DFT results

## ScBiO4 [P2/c]
DFT-HSE06 results
volume per atom: 12.5 A^3/atom

## Cd3Mg2Se3Te2 [R3m]
r²SCAN+D3(BJ) results
electron effective mass m*: 0.13 m₀

## La2CoCrO6 [R-3]
DFT-HSE06 results
remark: doubtful
directionally averaged hole effective mass (harmonic mean): 2.462 m₀

## UBeBaS4 [P2_1/m]
DFT-r2SCAN results
minimum Be–S interatomic distance: 2.09 Å
minimum U–S interatomic distance: 2.67 Å
minimum Ba–S interatomic distance: 3.07 Å

## CsCN4O2 [P-1]
DFT (LDA) results
remark: doubtful: it includes the strain energy of another functional's geometry
formation energy: -0.47 eV/atom

## Cu6AlRh [P4/mmm]
DFT-r2SCAN results
density ρ: 8.775 g cm⁻³
mean distance to the closest neighbouring atom: 2.538 Å
a-axis length: 3.742 Å
unit-cell parameter c: 6.907 Å
average distance from the Al site to its 12 nearest neighbors: 2.569 Å

## MnSnVF6 [P-31c], (10-10) surface, ending in half a plane of Sn2F4 over MnV
r²SCAN+U results
local magnetic moment of the topmost Mn atoms: 4.08 Bohr magnetons
local magnetic moment of the topmost V atoms: 2.20 Bohr magnetons

## HgC2N2S2 [P-1], in the MnC2N2S2 lattice
r²SCAN+rVV10 results
max. Γ phonon freq. (computed cell): 2182 cm^-1

## CdHoCsTe3 [Cmcm]
r²SCAN+rVV10 and r²SCAN results
Froehlich coupling parameter of the electron polaron: 1.78
polaronic binding energy of a conduction electron: 29 meV
electron polaron mass: 0.74 m₀
Fröhlich electron-phonon coupling parameter for holes: 1.67
E_bind of the hole polaron: 27 meV
m* (hole polaron): 0.61 m₀

## NaCa2TiCl8 [P2/m]
r²SCAN+U+rVV10 shifted to the HSE06 gap results
refractive index at 34° from [001] at a wavelength of 589 nm: 1.75
index of refraction at 34° to the a-axis for a wavelength of 589 nm: 1.77
refractive index nb at 589 nm: 1.79

## MnCuLa2S5 [Cmc2_1]
DFT-r2SCAN results
Vzz(Cu): 4.54 ×10²¹ V/m²
(Vxx − Vyy)/Vzz at the Cu site: 0.26
modulus of the copper nuclear quadrupole coupling e²Qq/h: 24.1 MHz
position of the highest-frequency peak in the copper NQR spectrum: 12.2 MHz
Vzz(Mn): -1.29 ×10²¹ V/m²
(Vxx − Vyy)/Vzz at the Mn site: 0.86

## defect-spinel aluminum sulfide
DFT-r2SCAN results
electron effective mass in the ab plane: 0.34 m₀
me* along c: 0.63 m₀

## MgMo2O10P2 [P1]
r²SCAN+U shifted to the HSE06 gap results
calculated onset–gap separation (E_onset − E_gap): 0.00 eV
direct optical absorption onset E_onset at 10 μm⁻¹: 1.97 eV
ideal solar cell efficiency for a 0.5 μm thick absorber with direct absorption only: 21.9 %

## ScAs/AlAs (110) interface
r²SCAN with HSE06 band edges results
remark: this method failed a lab check: a barrier's change between two contacts on one III–V crystal; this method failed a lab check: a barrier's change between two nitrides or other such compounds on Si or Ge
Schottky barrier Φn: 1.20 eV
Schottky barrier Φp: 0.80 eV

## HgPd3 [I4/mmm]
DFT-r2SCAN results
formation energy: -0.17 eV/atom

## RuTiZr [P4/nmm]
DFT-r2SCAN results
average Bader volume per Zr atom: 16.6 Å3
average Bader volume per Ti atom: 12.0 Å3
average Bader volume per Ru atom: 22.4 Å3